{"compound": "LuAl2Si2", "space_group": "P-3m1", "system": "+1.6% biaxial strain in the (0001) plane", "method": "HSE06", "density of states within about 0.2 eV of the Fermi level [states/eV per atom]": 0.242, "energy relative to the unstrained cell [meV/atom]": 4.947, "mean in-plane stress, positive in tension [GPa]": 2.402}
{"compound": "Sr3Au2Sn2", "space_group": "C2/m, No. 12", "method": "r2SCAN", "density of states within about 0.2 eV of the Fermi level [states/eV per atom]": 0.417}
{"compound": "CaPd2AgZn2", "space_group": "P-3m1, No. 164", "method": "BEEF-vdW", "density of states within about 0.2 eV of the Fermi level [states/eV per atom]": 0.401, "shear modulus (Hill average) [GPa]": 23.89, "Young's modulus (Hill average) [GPa]": 63.25, "elastic constant C11 [GPa]": 120.6, "elastic constant C12 [GPa]": 65.62, "elastic constant C13 [GPa]": 38.05}
{"compound": "Hf4CdGaN2", "space_group": "P-6m2, No. 187", "method": "r2SCAN", "density of states within about 0.2 eV of the Fermi level [states/eV per atom]": 0.329}
{"compound": "(101) FeNi5 surface", "space_group": "P4/mmm, No. 123", "system": "11.9 Å thick layer", "method": "HSEsol", "remark": "doubtful: the cells may be in different spin or electronic states, so their differences needn't come from the stated change", "density of states within about 0.2 eV of the Fermi level [states/eV per atom]": 0.331, "spin polarisation near the Fermi level [%]": -32.21}
{"compound": "Y5SeP4", "space_group": "R-3m", "system": "on the lattice of Sc5SeP4", "method": "HSE06", "density of states within about 0.2 eV of the Fermi level [states/eV per atom]": 0.138}
{"compound": "PtNbMoS6", "space_group": "P3m1, No. 156", "method": "rev-vdW-DF2", "density of states within about 0.2 eV of the Fermi level [states/eV per atom]": 0.369}
{"compound": "HfZr4Hg", "space_group": "P4/mmm, No. 123", "system": "cell parameters taken from HfZr4Zn", "method": "PBEsol", "density of states within about 0.2 eV of the Fermi level [states/eV per atom]": 1.067, "shear modulus (Hill average) [GPa]": 36.27, "Young's modulus (Hill average) [GPa]": 99.02, "elastic constant C11 [GPa]": 174.8, "elastic constant C12 [GPa]": 71.01, "elastic constant C13 [GPa]": 115.2}
{"compound": "Hf2VS4Se2", "space_group": "Cm, No. 8", "method": "vdW-DF-C09", "density of states within about 0.2 eV of the Fermi level [states/eV per atom]": 0.476, "spin polarisation near the Fermi level [%]": 87.00, "largest spin moment on one atom [μB]": 1.183}
{"compound": "ZrPd2Cu", "space_group": "I4/mmm, No. 139", "system": "cell parameters taken from ZrPd2Au", "method": "AM05", "density of states within about 0.2 eV of the Fermi level [states/eV per atom]": 0.414, "mean Fermi velocity [10⁵ m/s]": 4.967}
{"compound": "Nb6PtAl", "space_group": "Pm-3, No. 200", "method": "PBEsol", "density of states within about 0.2 eV of the Fermi level [states/eV per atom]": 1.457, "shear modulus (Hill average) [GPa]": 83.27, "Young's modulus (Hill average) [GPa]": 218.8, "elastic constant C11 [GPa]": 343.5, "elastic constant C12 [GPa]": 122.1, "elastic constant C44 [GPa]": 68.72}
{"compound": "MgLa2Y", "space_group": "P4mm, No. 99", "method": "PBEsol", "density of states within about 0.2 eV of the Fermi level [states/eV per atom]": 1.256, "mean Fermi velocity [10⁵ m/s]": 2.796, "shear modulus (Hill average) [GPa]": 21.18, "Young's modulus (Hill average) [GPa]": 52.53, "elastic constant C11 [GPa]": 59.99, "elastic constant C12 [GPa]": 11.54}